{"compound": "triclinic Eu₂MgNpO₆", "space_group": "P-1", "method": "HSE", "theoretical band gap [eV]": 0.06}
{"compound": "monoclinic AgCuHgZnBr₆", "space_group": "C2", "method": "DD-r²SCANH with spin-orbit coupling", "theoretical band gap [eV]": 3.09}